Simulation summary

* SmRhSn (space group P-62m): r²SCAN electrons per atom (filled shells, Sn 5p) 2.7, band centre from the Fermi level (filled shells, Sn 5p) -2.67 eV
* Ti5CrCo6 (space group Cmmm): r²SCAN volume 13.1 Å³/atom
* AgCu2PS4 (space group Pmn21), +2.4% uniaxial strain along [010], other dimensions held: r²SCAN energy relative to the unstrained cell 3.563 meV/atom, uniaxial stress, positive in tension 2.528 GPa
* BaTmAuTe3 (space group Cmcm): r2SCAN+rVV10 (remark: 4f levels left out) energy above hull 1 meV/atom, density 7.89 g/cm³, formation energy with spin-orbit coupling -1.408 eV/atom